Simulation summary

formula; space group; method; conventional cell volume [Å³]; number of atoms in the cell
InB5N4P2; Cm; PBE+D3(BJ); 284.6; 24